Calculated properties

When Ga₂FeLa₂Ge₄ in I4/mmm is calculated with r²SCAN, the plasma frequency is 3.22 eV, the rms Fermi velocity is 4.28 ×10⁵ m/s, the resistivity times mean free path is 21.5 ×10⁻¹⁶ Ω m², the lowest plasma frequency is 2.99 eV, the highest plasma frequency is 3.33 eV and the resistivity times mean free path along best axis is 20.2 ×10⁻¹⁶ Ω m².

When AuPd₃Sb₆Te₂ in R3̄ is calculated with r²SCAN, the plasma frequency is 3.83 eV, the rms Fermi velocity is 5.40 ×10⁵ m/s, the resistivity times mean free path is 19.3 ×10⁻¹⁶ Ω m², the lowest plasma frequency is 3.75 eV, the highest plasma frequency is 3.88 eV and the resistivity times mean free path along best axis is 18.7 ×10⁻¹⁶ Ω m².

When Ga₄RhRu₂La in R3̄m is calculated with r²SCAN, the plasma frequency is 3.87 eV, the rms Fermi velocity is 3.67 ×10⁵ m/s, the resistivity times mean free path is 13.6 ×10⁻¹⁶ Ω m², the lowest plasma frequency is 2.15 eV, the highest plasma frequency is 4.49 eV and the resistivity times mean free path along best axis is 10.5 ×10⁻¹⁶ Ω m².

When BiMnIrO6 in P42nm is calculated with r2SCAN+U, the plasma frequency is 0.83 eV, the rms Fermi velocity is 1.78 ×10⁵ m/s, the resistivity times mean free path is 145 ×10⁻¹⁶ Ω m², the lowest plasma frequency is 0.77 eV, the highest plasma frequency is 0.95 eV and the resistivity times mean free path along best axis is 139 ×10⁻¹⁶ Ω m².

We ran r²SCAN on Rh₆YCaB₄ in Pmmm and found that its plasma frequency is 3.66 eV, its rms Fermi velocity is 4.24 ×10⁵ m/s, its resistivity times mean free path is 17.6 ×10⁻¹⁶ Ω m², its lowest plasma frequency is 3.01 eV, its highest plasma frequency is 4.46 eV and its resistivity times mean free path along best axis is 12.2 ×10⁻¹⁶ Ω m².

We ran r²SCAN on Al₂ZnCuSc₄ in R3̄m and found that its plasma frequency is 3.32 eV, its rms Fermi velocity is 3.50 ×10⁵ m/s, its resistivity times mean free path is 17.2 ×10⁻¹⁶ Ω m², its lowest plasma frequency is 3.29 eV, its highest plasma frequency is 3.36 eV and its resistivity times mean free path along best axis is 17.1 ×10⁻¹⁶ Ω m².

We ran r²SCAN on AlFe in P4/mmm and found that its plasma frequency is 4.71 eV, its rms Fermi velocity is 4.66 ×10⁵ m/s, its resistivity times mean free path is 10.6 ×10⁻¹⁶ Ω m², its lowest plasma frequency is 4.58 eV, its highest plasma frequency is 4.97 eV and its resistivity times mean free path along best axis is 9.54 ×10⁻¹⁶ Ω m².

We ran r²SCAN on Y₇La₅ in C2/m and found that its plasma frequency is 2.23 eV, its rms Fermi velocity is 2.51 ×10⁵ m/s, its resistivity times mean free path is 26.4 ×10⁻¹⁶ Ω m², its lowest plasma frequency is 2.00 eV, its highest plasma frequency is 2.60 eV and its resistivity times mean free path along best axis is 19.7 ×10⁻¹⁶ Ω m².